First-principles data

When Pt3NiSi4 [Pm] is calculated with PET-OMat-S (machine-learned potential), the unit cell volume is 116.3 Å³ and the number of atoms in the cell is 8.
We ran r2SCAN+SOC on Ti3InB4 [Pmmm] and found that its unit cell volume (Z = 1) is 88.04 Å³.
We ran MEAM (force field) on face-centered cubic Al and found that its unit cell volume is 66.17 Å³ and its number of atoms in the cell is 4.
When Ga4SeS3 [P3m1] is calculated with PET-OMat-S+D3(BJ) (machine-learned potential), the unit cell volume is 177.9 Å³, the number of formula units Z is 1 and the volume per atom is 22.23 Å³.
We ran LDA on Cd2HgMgSSe3 [Pm] and found that its unit cell volume is 209.2 Å³, its number of atoms in the cell is 8 and its volume per atom is 26.15 Å³.
When hcp Ag [P63/mmc] is calculated with GFN1-xTB (tight binding), the unit cell volume (2 atoms) is 37.86 Å³.
When La3NbO7 [Pnma] is calculated with HSEsol, the unit cell volume (44 atoms) is 646.7 Å³ and the volume per atom is 14.70 Å³.
When Ta3Ru8Al [R3m] is calculated with PBEsol, the unit cell volume (hexagonal axes) is 540.1 Å³ and the number of atoms in the cell is 36.
We ran PBEsol on Lu2Pd2In [P4/mbm] and found that its unit cell volume is 203.3 Å³ and its number of formula units Z is 2.
When CaPb2S3 [I4/mmm] is calculated with HSE06, the unit cell volume is 307.0 Å³ and the number of atoms in the cell is 12.
When CaBi2NbO6 [R3] is calculated with SevenNet-l3i5 (machine-learned potential), the unit cell volume (hexagonal axes, Z = 3) is 451.9 Å³.
When Cr3Ga [Pm-3n] is calculated with PBEsol, the unit cell volume is 93.27 Å³ and the number of formula units Z is 2.
When beta-V2O5 is calculated with rVV10, the unit cell volume (Z = 2) is 163.1 Å³ and the volume per atom is 11.65 Å³.
We ran vdW-DF-cx on Ni2CuZn5 [I4/mmm] and found that its unit cell volume (16 atoms) is 191.5 Å³.
We ran PBEsol on thenardite-type Ag2SO4 and found that its unit cell volume is 759.4 Å³ and its number of formula units Z is 8.
When 1T-MoS2 is calculated with r2SCAN+D4, the unit cell volume is 53.91 Å³ and the number of formula units Z is 1.